First-principles data

crystal  symmetry  system  functional  remark  result
tetragonal TiNbV$_{2}$N$_{4}$  P4/mmm  in the unit cell of ZrNbV$_{2}$N$_{4}$  HLE17  -  magnetic moment 0.61 μB per atom
Sn3TeSe5  R3  -  r2SCAN+rVV10  doubtful: it relaxed to a cell whose proportions differ from the given one's by over 8%  bulk modulus 31 GPa
tetragonal gadolinium nickel borocarbide  I4/mmm  -  DFT-r2SCAN  -  mean interband ε2 from 800 to 2500 nm 18
c-indium oxide  -  F$_\text{i}$–Hf$_\text{In}$ pair  PBE0  Hf_In–F_i can rearrange into a lower defect; F_i can rearrange into a lower defect  binding energy (positive if they attract) (Hf_In(+1) + F_i(0) → Hf_In–F_i(+1)) 0.48 eV; binding energy (positive if they attract) (Hf_In(+1) + F_i(-1) → Hf_In–F_i(0)) 0.76 eV
monoclinic Sc$_{6}$Te$_{3}$SeS$_{2}$  C2/m  -  DFT-r2SCAN  -  permittivity at 633 nm (ε1) -0.17; permittivity at 633 nm (ε2) 13
monoclinic vanadium ditelluride  C2/m  -  r2SCAN+rVV10  -  layer thickness between outermost nuclei 3.42 Å; layer spacing in the crystal 6.49 Å; shortest contact between layers 3.82 Å
LiVFeSi  F-43m  -  DFT-r2SCAN  -  electrons per atom (filled shells, V 3d) 4.0; band centre from the valence band top (filled shells, V 3d) -1.72 eV; electrons per atom (filled shells, Fe 3d) 7.1; band centre from the valence band top (filled shells, Fe 3d) -1.66 eV; electrons per atom (filled shells, Si 3p) 3.4; band centre from the valence band top (filled shells, Si 3p) -3.51 eV
hexagonal TiNbCAs  P6$_{3}$mc  -  DFT-r2SCAN  -  permittivity at 633 nm (ε1) 2.5; permittivity at 633 nm (ε2) 19
tetragonal MgY$_{2}$Sc (110) surface  P4mm  slab thickness = 14.9 Å  DFT-r2SCAN  -  density of states within about 0.2 eV of the Fermi level 1.528 states/eV per atom
orthorhombic AgAu$_{4}$Ga  Imma  -  DFT-r2SCAN  -  unscreened plasma energy of free electrons 6.97 eV; least unscreened plasma energy over polarisations 6.39 eV; plasmonic quality −ε1/ε2 at 633 nm 2.2; sunlight absorbed by an opaque piece 20 %; daylight through a 10 nm film 39 %; width of hyperbolic range 0.00 eV
monoclinic Sc$_{8}$PdZn$_{2}$  C2/m  -  DFT-r2SCAN  -  quadrupole coupling size (Zn) 12.5 MHz; highest NQR line (Zn) 3.69 MHz
triclinic C$_{25}$H$_{31}$O$_{2}$Rh  P1  -  r2SCAN+rVV10  -  electron effective mass 18.00 electron masses
C6H8Br2O2S  P-1  -  r2SCAN+rVV10  -  electron mass (along a) 0.37 m_e; electron mass (at 25° from [1−1−1]) 17 m_e; electron mass (at 6° from [01−1]) 25 m_e
monoclinic Zr$_{6}$C$_{3}$ON$_{2}$  C2/m  -  DFT-r2SCAN  -  electrons per atom (filled shells, N 2p) 4.2; band centre from the Fermi level (filled shells, N 2p) -4.85 eV
monoclinic Pt$_{2}$CrSe$_{6}$  C2/m  600 K  r2SCAN+rVV10  metallic, and in good metals electrons carry most of the heat; the lattice part leaves out scattering by electrons, so may be too high  lattice thermal conductivity 4.3 W/(m K); isotopically pure lattice thermal conductivity 4.4 W/(m K); lattice thermal conductivity in 100 nm grains 3.4 W/(m K); lattice thermal diffusivity 2.3 mm²/s; isochoric heat capacity 1.88 MJ/(m³ K); heat capacity weighted anharmonic linewidth percent of frequency 2.1
tetragonal Co$_{4}$Ni$_{15}$Cu  P4/mmm  -  DFT-r2SCAN  -  magnetisation 1.00 T; spin polarisation at Fermi level -70 %